DFT results

compound; space group; method; result
In2GaAlTe4; I-42m; HISS; calculated bandgap energy 0.34 eV
Li4Pu3AsS8; R-3m; DFT-r2SCAN; "average Bader volume of Li 4.0 Å^3; average Bader volume of Pu 19.9 Å^3; average Bader volume of As 16.2 Å^3; average Bader volume of S 29.8 Å^3"